First-principles data

r2SCAN meta-GGA gives hexagonal ZrAgIn (P63/mmc) an E above hull of 50 meV per atom, a cohesive energy of 3.89 eV atom⁻¹, a DOS(EF) of 0.75 per eV per atom, a bare Sommerfeld coefficient of 5.31 mJ/(mol K²) and a mass density of 8.50 g cm⁻³.
r2SCAN meta-GGA gives tetragonal Sc6MgZr (P4/mmm) an E above hull of 62 meV per atom, a cohesive energy of 3.90 eV atom⁻¹, a DOS(EF) of 1.35 per eV per atom, a bare Sommerfeld coefficient of 25.52 mJ/(mol K²) and a mass density of 3.27 g cm⁻³.